When Mn3Rh4PdAgIn3 in P2_1, no. 4 is calculated with r²SCAN, the unit cell volume is 379.4 Å³ and the number of atoms in the cell is 24.
We ran GGA-PBEsol on Zn<sub>4</sub>Te<sub>3</sub>S in P-43m and found that its cell volume V is 204.7 Å³ and its number of formula units Z is 1.
We ran r²SCAN on intermetallic PtLi<sub>8</sub> in I4/mmm (remark: doubtful) and found that its volume of the unit cell (18 atoms) is 304.8 Å³.
When GeTa<sub>4</sub>C<sub>4</sub>Sn in P3m1 is calculated with MACE-MPA-0 (machine-learned potential), the conventional cell volume is 156.3 Å³ and the number of formula units Z is 1.
We ran r²SCAN on the silver zinc silicide Ag<sub>2</sub>ZnSi<sub>2</sub> in C2/m and found that its cell volume (10 atoms) is 179.4 Å³.
When CuAgBr2 in P-4m2 is calculated with MS0, the conventional cell volume (4 atoms) is 104.8 Å³.
When the barium titanium oxide Ba<sub>4</sub>Ti<sub>3</sub>O<sub>10</sub> in Fmm2 is calculated with r²SCAN, the unit cell volume (Z = 4) is 952.7 Å³.
We ran CHGNet 0.3.0 (machine-learned potential) on the barium aluminum niobium oxide BaAl<sub>2</sub>NbO<sub>6</sub> in I-42m and found that its conventional cell volume (20 atoms) is 222.8 Å³.
When the nickel antimonide NiSb<sub>2</sub> in Pnnm is calculated with r²SCAN, the conventional cell volume is 126.8 Å³ and the number of atoms in the cell is 6.
When SmPd2Al3 intermetallic in P6/mmm is calculated with revPBE+D3, the volume of the unit cell is 103.3 Å³ and the number of atoms in the cell is 6.
When B3 AlAs is calculated with HSE06, the unit cell volume (Z = 4) is 183.7 Å³ and the volume per atom is 22.96 Å³.
We ran HSE06 on the sodium platinum oxide Na<sub>4</sub>PtO<sub>4</sub> in I4/m and found that its conventional cell volume is 241.3 Å³ and its number of atoms in the cell is 18.
When Ag<sub>2</sub>GeF<sub>7</sub> in C2/c is calculated with r²SCAN, the unit cell volume is 645.6 Å³ and the number of formula units Z is 4.
When Na<sub>2</sub>BrCl in P4/mmm is calculated with r²SCAN, the volume of the unit cell is 96.47 Å³ and the number of formula units Z is 1.
We ran MACE-MPA-0 (machine-learned potential) on the calcium zinc oxide Ca<sub>4</sub>ZnO<sub>5</sub> in I4 and found that its unit-cell volume is 267.8 Å³, its number of formula units Z is 2 and its volume per atom is 13.39 Å³.
We ran HSE06 on the copper indium telluride CuInTe<sub>2</sub> in I-42d and found that its volume of the unit cell (16 atoms) is 488.8 Å³ and its volume per atom is 30.55 Å³.
We ran r²SCAN on the thallium palladium titanium oxide TlPd<sub>2</sub>TiO<sub>5</sub> in Cmmm and found that its unit-cell volume is 461.2 Å³ and its number of formula units Z is 4.
When YInAs<sub>4</sub>Al<sub>2</sub>N<sub>8</sub> in Cm is calculated with GGA-PBE, the cell volume V (32 atoms) is 451.8 Å³.
When the lutetium scandium aluminum oxide LuScAl<sub>2</sub>O<sub>6</sub> in R3 is calculated with r2SCAN+D3(BJ)-ATM, the conventional cell volume (hexagonal axes) is 295.6 Å³, the number of atoms in the cell is 30 and the volume per atom is 9.854 Å³.
We ran r2SCAN+SOC on the lead cadmium mercury selenide PbCd<sub>2</sub>Hg<sub>2</sub>Se<sub>5</sub> in I-4m2 and found that its unit cell volume (Z = 2) is 619.3 Å³.
We ran revPBE on Li<sub>3</sub>TlTe<sub>2</sub>Se in P4/mmm and found that its unit cell volume is 214.5 Å³ and its number of atoms in the cell is 7.
We ran r²SCAN on pyrite-type PdF<sub>2</sub> and found that its unit cell volume (Z = 4) is 148.1 Å³ and its volume per atom is 12.34 Å³.
When ZnHg<sub>4</sub>Se<sub>4</sub>Te in I-4m2 is calculated with MACE-MPA-0 (machine-learned potential), the conventional cell volume (20 atoms) is 610.9 Å³ and the volume per atom is 30.55 Å³.
When high-temperature tetragonal NbPO<sub>5</sub> is calculated with PET-MAD-S 1.6 (machine-learned potential), the unit cell volume is 169.7 Å³ and the number of formula units Z is 2.